Task: estimate the LAK result for beta-selenium(IV) chloride.
Answer: energy of formation -0.49 eV per atom
In the lab, it shows a formation enthalpy of -183 kJ/mol, or -0.379 eV/atom (298 K).

Q: What does r2SCAN give for YZr3Ir2 (Fd-3m)?
A: The energy of formation is -0.62 eV per atom.

Q: What does mBEEF give for HfVSn2S8 (P3m1) (remark: doubtful: it includes the strain energy of another functional's geometry)?
A: The energy of formation is -0.82 eV per atom.

Q: What does r2SCAN+D3 give for Ta2Te3 (C2/m)?
A: The energy of formation is -0.41 eV per atom.

Task: estimate the r2SCAN+rVV10 result for RbTl3Cl4 (Cmmm).
Answer: energy of formation -1.45 eV per atom

Task: estimate the r2SCAN+rVV10 result for Cd2SiS4 (I-42m).
Answer: energy of formation -0.79 eV per atom

Task: estimate the r2SCAN result for Hf3Co4Ru2Sn3 (I4/mmm).
Answer: energy of formation -0.47 eV per atom

Task: estimate the r2SCAN result for Hf2FeIr (P4/mmm).
Answer: energy of formation -0.61 eV per atom

Q: What does r2SCAN+D3(BJ)-ATM give for Fr2HfF6 (P-3m1)?
A: The energy of formation is -3.71 eV per atom.

Task: estimate the PBEsol result for TiMoTaO6 (P-31c).
Answer: energy of formation -2.55 eV per atom

Q: What does r2SCAN give for ZrNb2MoGe4 (R-3m)?
A: The energy of formation is -0.16 eV per atom.

Task: estimate the r2SCAN result for SrAgAu10 (Pmmm).
Answer: energy of formation -0.22 eV per atom

Task: estimate the r2SCAN result for PtSnO4 (Cmmm).
Answer: energy of formation -1.22 eV per atom

Task: estimate the r2SCAN result for YMg3Ni (P2_1/m).
Answer: energy of formation -0.15 eV per atom

Q: What does r2SCAN give for Ba4Se2BrCl3 (Cm)?
A: The energy of formation is -2.65 eV per atom.

Q: What does revPBE+D3 give for CaBi2 (Cmcm)?
A: The energy of formation is -0.64 eV per atom.